First-principles data

Compound	Space group	Theory	Crystal density [g/cm3]	Formation energy with respect to competing phases [meV per atom]	Cohesive energy [eV/atom]	Density of states at the Fermi level [per eV per atom]
TlZrTe2	P-3m1	r2SCAN	7.36	-7	3.91	0.45